Sr2Cu4AlGe3 (space group P-4m2) / r2SCAN / wavelength (dip in reflectance): 440 nm / reflectance (dip in reflectance): 32 %
BaPdCuSb2 (space group P4/nmm) / r2SCAN / electrons per atom (filled shells, Sb 5s): 1.7 / band centre from the Fermi level (filled shells, Sb 5s): -9.39 eV / electrons per atom (filled shells, Sb 5p): 3.9 / band centre from the Fermi level (filled shells, Sb 5p): -2.92 eV